First-principles data

Within r²SCAN+rVV10, KAcTe₄ (space group P4/nbm, No. 125) is found to have an EFG Vzz (Te) of 75.5 ×10²¹ V/m² and an EFG asymmetry (Te) of 0.10.
TlBaSrYCu2O7 (space group Pm) was studied in r²SCAN+U, where its EFG Vzz (Tl) equals -42.3 ×10²¹ V/m², its EFG asymmetry (Tl) equals 0.57, its EFG Vzz (Ba) equals -3.32 ×10²¹ V/m², its EFG asymmetry (Ba) equals 0.23, its absolute value of the nuclear quadrupole coupling constant of barium equals 18.9 MHz and its highest NQR transition frequency for Ba equals 9.55 MHz.
NaU(SO₄)₂·H₂O (space group P3₂21, No. 154) was studied in r²SCAN+U, where its EFG Vzz (Na) equals -0.69 ×10²¹ V/m², its EFG asymmetry (Na) equals 0.02, its absolute value of the nuclear quadrupole coupling constant of sodium equals 1.74 MHz, its highest NQR transition frequency for Na equals 0.872 MHz, its EFG Vzz (H) equals 4.14 ×10²¹ V/m² and its EFG asymmetry (H) equals 0.12.
Within r²SCAN+rVV10, K2Ag2NpTe4 (space group C2/m) is found to have an EFG Vzz (K) of -0.33 ×10²¹ V/m², an EFG asymmetry (K) of 0.32, an absolute value of the nuclear quadrupole coupling constant of potassium of 0.488 MHz, a highest NQR transition frequency for K of 0.248 MHz, an EFG Vzz (Ag) of -0.96 ×10²¹ V/m² and an EFG asymmetry (Ag) of 0.73.
Ti₂AgZn₃ (space group P4/mmm, No. 123) was studied in r2SCAN, where its EFG Vzz (Ti) equals 1.35 ×10²¹ V/m², its EFG asymmetry (Ti) equals 0.00, its absolute value of the nuclear quadrupole coupling constant of titanium equals 8.07 MHz, its highest NQR transition frequency for Ti equals 1.73 MHz, its EFG Vzz (Ag) equals 2.28 ×10²¹ V/m² and its EFG asymmetry (Ag) equals 0.00.
C₁₃H₁₆N₂O₂S (space group P1̄, No. 2) was studied in r²SCAN+rVV10, where its EFG Vzz (S) equals 19.8 ×10²¹ V/m², its EFG asymmetry (S) equals 1, its absolute value of the nuclear quadrupole coupling constant of sulfur equals 33.2 MHz and its highest NQR transition frequency for S equals 19.2 MHz.
ordered TiIn₀.₈Al₀.₂ (space group P4/mmm, No. 123) was studied in r2SCAN, where its EFG Vzz (Al) equals -2.49 ×10²¹ V/m², its EFG asymmetry (Al) equals 0.05, its absolute value of the nuclear quadrupole coupling constant of aluminum equals 8.84 MHz and its highest NQR transition frequency for Al equals 2.65 MHz.
PbBAsS₄ (space group P2₁, No. 4) was studied in r²SCAN+rVV10, where its EFG Vzz (Pb) equals -21.3 ×10²¹ V/m², its EFG asymmetry (Pb) equals 0.93, its EFG Vzz (B) equals 2.47 ×10²¹ V/m², its EFG asymmetry (B) equals 0.16, its absolute value of the nuclear quadrupole coupling constant of boron equals 2.42 MHz and its highest NQR transition frequency for B equals 1.22 MHz.
BBr₃ (space group P6₃/m, No. 176) was studied in r²SCAN+rVV10, where its EFG Vzz (B) equals 2.24 ×10²¹ V/m², its EFG asymmetry (B) equals 0.00, its absolute value of the nuclear quadrupole coupling constant of boron equals 2.20 MHz, its highest NQR transition frequency for B equals 1.10 MHz, its EFG Vzz (Br) equals 46.3 ×10²¹ V/m² and its EFG asymmetry (Br) equals 0.50.
Within r2SCAN, HfMoZn4 (space group F-43m) is found to have an EFG Vzz (Hf) of 0.00 ×10²¹ V/m², an EFG Vzz (Mo) of 0.00 ×10²¹ V/m², an EFG Vzz (Zn) of 5.24 ×10²¹ V/m², an EFG asymmetry (Zn) of 0.00, an absolute value of the nuclear quadrupole coupling constant of zinc of 15.5 MHz and a highest NQR transition frequency for Zn of 4.64 MHz.
Within r²SCAN+rVV10, In₅Ga₂Bi₂ (space group Cmce, No. 64) is found to have an EFG Vzz (Ga) of -1.76 ×10²¹ V/m², an EFG asymmetry (Ga) of 0.12, an absolute value of the nuclear quadrupole coupling constant of gallium of 7.29 MHz, a highest NQR transition frequency for Ga of 3.65 MHz, an EFG Vzz (Bi) of -4.38 ×10²¹ V/m² and an EFG asymmetry (Bi) of 0.58.
TiFe₂Al₅ (space group I4/mmm, No. 139) was studied in r2SCAN, where its EFG Vzz (Ti) equals -0.16 ×10²¹ V/m², its EFG asymmetry (Ti) equals 0.00, its absolute value of the nuclear quadrupole coupling constant of titanium equals 0.955 MHz, its highest NQR transition frequency for Ti equals 0.205 MHz, its EFG Vzz (Fe) equals 0.18 ×10²¹ V/m² and its EFG asymmetry (Fe) equals 0.00.
Within r²SCAN+rVV10, RbHg₂F₈ (space group C2/m, No. 12) is found to have an EFG Vzz (Rb) of 3.93 ×10²¹ V/m², an EFG asymmetry (Rb) of 0.09, an absolute value of the nuclear quadrupole coupling constant of rubidium of 12.7 MHz and a highest NQR transition frequency for Rb of 6.35 MHz.
Within r²SCAN+rVV10, Sr₈P₅F (space group I4̄, No. 82) is found to have an EFG Vzz (F) of -0.74 ×10²¹ V/m² and an EFG asymmetry (F) of 0.00.
Ti₅Pt₆Cu (space group Immm, No. 71) was studied in r2SCAN, where its EFG Vzz (Cu) equals 0.55 ×10²¹ V/m², its absolute value of the nuclear quadrupole coupling constant of copper equals 2.93 MHz and its highest NQR transition frequency for Cu equals 1.48 MHz.
ErRh₃B₂ (space group P6/mmm, No. 191) was studied in r2SCAN, where its EFG Vzz (Rh) equals 7.10 ×10²¹ V/m², its EFG asymmetry (Rh) equals 0.78, its EFG Vzz (B) equals -0.47 ×10²¹ V/m², its EFG asymmetry (B) equals 0.00, its absolute value of the nuclear quadrupole coupling constant of boron equals 0.461 MHz and its highest NQR transition frequency for B equals 0.231 MHz.
Sc4Pt2Cu (space group R-3m) was studied in r2SCAN, where its EFG Vzz (Cu) equals 0.38 ×10²¹ V/m², its EFG asymmetry (Cu) equals 0.00, its absolute value of the nuclear quadrupole coupling constant of copper equals 2.03 MHz and its highest NQR transition frequency for Cu equals 1.02 MHz.
Within r2SCAN, Li₄CeO₄ (space group Cmcm, No. 63) is found to have an EFG Vzz (Ce) of 30.8 ×10²¹ V/m² and an EFG asymmetry (Ce) of 0.12.
Within r2SCAN, Mg₃Pd₂In₂ (space group R3̄m, No. 166) is found to have an EFG Vzz (Pd) of 3.82 ×10²¹ V/m², an EFG asymmetry (Pd) of 0.00, an absolute value of the nuclear quadrupole coupling constant of palladium of 61.0 MHz, a highest NQR transition frequency for Pd of 18.3 MHz, an EFG Vzz (In) of 14.6 ×10²¹ V/m² and an EFG asymmetry (In) of 0.00.
Within r2SCAN, Ca₄MgAg (space group P4/mmm, No. 123) is found to have an EFG Vzz (Mg) of 0.00 ×10²¹ V/m², an EFG Vzz (Ag) of -1.45 ×10²¹ V/m² and an EFG asymmetry (Ag) of 0.00.
Ca₄Pd (space group I4₁/amd, No. 141) was studied in r2SCAN, where its EFG Vzz (Ca) equals -1.96 ×10²¹ V/m², its EFG asymmetry (Ca) equals 0.49, its absolute value of the nuclear quadrupole coupling constant of calcium equals 1.93 MHz, its highest NQR transition frequency for Ca equals 0.403 MHz, its EFG Vzz (Pd) equals -7.28 ×10²¹ V/m² and its EFG asymmetry (Pd) equals 0.00.
RbH2BrF8 (space group C2/m) was studied in r2SCAN, where its EFG Vzz (Rb) equals -3.80 ×10²¹ V/m², its EFG asymmetry (Rb) equals 0.88, its absolute value of the nuclear quadrupole coupling constant of rubidium equals 12.3 MHz, its highest NQR transition frequency for Rb equals 6.87 MHz, its EFG Vzz (H) equals 3.69 ×10²¹ V/m² and its EFG asymmetry (H) equals 0.00.
LaFeRhSi₂ (space group I4̄m2, No. 119) was studied in r2SCAN, where its EFG Vzz (La) equals -7.58 ×10²¹ V/m², its EFG asymmetry (La) equals 0.06, its absolute value of the nuclear quadrupole coupling constant of lanthanum equals 37.7 MHz, its highest NQR transition frequency for La equals 8.08 MHz, its EFG Vzz (Fe) equals 2.05 ×10²¹ V/m² and its EFG asymmetry (Fe) equals 0.45.
Within r2SCAN, MgFeSn₄ (space group I4/mcm, No. 140) is found to have an EFG Vzz (Mg) of -1.45 ×10²¹ V/m², an EFG asymmetry (Mg) of 0.00, an absolute value of the nuclear quadrupole coupling constant of magnesium of 6.99 MHz, a highest NQR transition frequency for Mg of 2.10 MHz, an EFG Vzz (Sn) of -10.8 ×10²¹ V/m² and an EFG asymmetry (Sn) of 0.43.